Formula & Symmetry & Method & Result \\
\hline
K3TbSi2O7 & P63/mcm & DFT-r2SCAN & cell volume V 1218 Å³; number of formula units Z 6 \\
elpasolite Cs2NaYF6 & Fm-3m & r2SCAN+rVV10 & cell volume V (40 atoms) 717.2 Å³ \\
monoclinic NiCu & C2/m, monoclinic & DFT (LDA) & cell volume V (Z = 4) 83.54 Å³ \\
orthorhombic HgMgSeTe & Pmn2$_1$, orthorhombic & DFT-r2SCAN & cell volume V (8 atoms) 246.1 Å³ \\
LaNbO4 & P2/c & r2SCAN+D3(BJ)-ATM & cell volume V 164.4 Å³; number of formula units Z 2; volume per atom 13.70 Å³ \\
monoclinic BaBiO3 & C2/m & DFT-PBE & cell volume V 350.9 Å³; number of formula units Z 4; volume per atom 17.54 Å³ \\
tetragonal AgTe$_2$Se & I4mm, tetragonal & r2SCAN+rVV10 & cell volume V 205.4 Å³; number of atoms in the cell 8; volume per atom 25.68 Å³ \\
rhombohedral BaSb$_2$B$_2$O$_7$ & R32, rhombohedral & r2SCAN+rVV10 & cell volume V (hexagonal axes) 488.5 Å³; number of atoms in the cell 36; volume per atom 13.57 Å³ \\
Nb7C & I4/mmm & r2SCAN+rVV10 & cell volume V (Z = 2) 263.2 Å³ \\
rhombohedral MgZnIn$_4$O$_8$ & R3m, rhombohedral & PET-MAD-S 1.6 (machine-learned potential) & cell volume V (hexagonal axes) 528.9 Å³; number of formula units Z 3 \\
tetragonal Fe$_2$O(O$_2$)$_2$ & I422, tetragonal & r2SCAN+U & cell volume V 211.8 Å³; number of atoms in the cell 14 \\
MoAg & R-3m & DFT (LDA) & cell volume V (hexagonal axes) 93.11 Å³; number of formula units Z 3; volume per atom 15.52 Å³ \\